Calculated properties

[r2SCAN] Th₃Mg₂Zn₉ (No. 71): unit cell volume (28 atoms) = 545.7 Å³